Computed values

We ran r2SCAN+rVV10 on CsIn5S8 (space group C2/m) and found that its unit cell volume (28 atoms) is 670.0 Å³.
When Sc6IrCu5 (space group Cmmm) is calculated with DFT (r2SCAN), the unit cell volume is 405.8 Å³, the number of formula units Z is 2 and the volume per atom is 16.91 Å³.
We ran r2SCAN+rVV10 on h-BN (space group P63/mmc) and found that its unit cell volume (Z = 2) is 35.28 Å³.
We ran MACE-MPA-0 (machine-learned potential) on AuPd2SnBi (space group P3m1) and found that its unit cell volume is 119.4 Å³ and its number of formula units Z is 1.
When ZrRh3B (space group Pm-3m) is calculated with DFT (r2SCAN), the unit cell volume (Z = 1) is 69.43 Å³ and the volume per atom is 13.89 Å³.
When Al2PSb (space group R3m) is calculated with PET-MAD-S 1.6+D3(BJ) (machine-learned potential), the unit cell volume (hexagonal axes, 12 atoms) is 293.1 Å³ and the volume per atom is 24.43 Å³.
When Ba4Ta2O9 (space group P-3m1) is calculated with hybrid DFT (HSE06), the unit cell volume (15 atoms) is 252.1 Å³.
When BaMgIn (space group C2/m) is calculated with DFT (r2SCAN), the unit cell volume (Z = 4) is 406.1 Å³.